Simulation summary

rock-salt PbTe (Fm-3m) was studied in MS2, where its cell volume V (8 atoms) equals 267.4 Å³ and its volume per atom equals 33.42 Å³.

Within DFT (r2SCAN), ScAg3Au (No. 8) is found to have a unit-cell volume (10 atoms) of 177.1 Å³ and a volume per atom of 17.71 Å³.

Cd2GaBiO6 (R3) was studied in WC, where its volume of the conventional unit cell (hexagonal axes) equals 368.7 Å³, its number of formula units Z equals 3 and its volume per atom equals 12.29 Å³.

Within WC, Ca2TiPbO6 (Fm-3m) is found to have a cell volume V (40 atoms) of 524.0 Å³.

Within DFT (PBE), Mg4Sn3SiAs8 (No. 156) is found to have a conventional cell volume of 441.9 Å³, a number of atoms in the cell of 16 and a volume per atom of 27.62 Å³.

Within DFT (LDA), SnSb2Te4 (R-3m) is found to have a cell volume V (hexagonal axes) of 654.8 Å³ and a number of atoms in the cell of 21.

Within PET-MAD-S 1.6 (machine-learned potential), K3VO4 (potassium orthovanadate) (No. 121) is found to have a unit cell volume (Z = 2) of 321.2 Å³ and a volume per atom of 20.07 Å³.

CrB2O4 (P21/c) was studied in DFT (r2SCAN), where its unit cell volume (14 atoms) equals 137.3 Å³ and its volume per atom equals 9.810 Å³.

Within DFT (PBEsol), Ca2Zn2SiAs (No. 187) is found to have a unit cell volume (6 atoms) of 124.5 Å³.

Within r2SCAN+rVV10, Ge2ON2 (No. 44) is found to have a unit cell volume of 135.7 Å³ and a number of formula units Z of 2.

Zr2CTe (No. 194) was studied in DFT (r2SCAN), where its conventional cell volume equals 145.9 Å³ and its number of atoms in the cell equals 8.

Within TPSS, Cs2ClBr (No. 166) is found to have a unit cell volume (hexagonal axes) of 575.5 Å³ and a number of atoms in the cell of 12.

Within DFT (PBEsol), Cd5MgSe4Te2 (P3m1) is found to have a cell volume V (12 atoms) of 357.8 Å³.

NbMoW (No. 164) was studied in DFT (PBE), where its cell volume V (6 atoms) equals 99.19 Å³.

Within PET-OMat-S (machine-learned potential), TaNbP8 (No. 123) is found to have a volume of the conventional unit cell of 170.1 Å³ and a number of formula units Z of 1.

Within DFT (PBE), CrN (chromium nitride) (No. 139) is found to have a conventional cell volume (Z = 2) of 35.42 Å³.

GaYBN3 (No. 156) was studied in DFT (r2SCAN), where its conventional cell volume equals 69.66 Å³ and its number of formula units Z equals 1.

Within DFT (r2SCAN), ScZrS3 (No. 188) is found to have a unit cell volume of 219.8 Å³ and a number of formula units Z of 2.

BaPbFeNbO6 (No. 216) was studied in CHGNet 0.3.0 (machine-learned potential), where its unit cell volume equals 542.9 Å³ and its number of atoms in the cell equals 40.

ZrTiO4 (zirconium titanate) (No. 119) was studied in r2SCAN+D3(BJ)-ATM, where its volume of the unit cell equals 153.6 Å³ and its number of atoms in the cell equals 12.

Sr4HfPbO8 (No. 10) was studied in hybrid DFT (HSE06), where its unit cell volume (14 atoms) equals 212.5 Å³.

Within r2SCAN+rVV10, Sr8Sb5I (No. 82) is found to have a cell volume V of 996.5 Å³, a number of atoms in the cell of 28 and a volume per atom of 35.59 Å³.

Within PET-OMat-S (machine-learned potential), YNi2P2 (No. 139) is found to have a unit cell volume (10 atoms) of 140.6 Å³.

Ca2CoO4 (Pnma) was studied in r2SCAN+U, where its volume of the conventional unit cell (28 atoms) equals 404.3 Å³.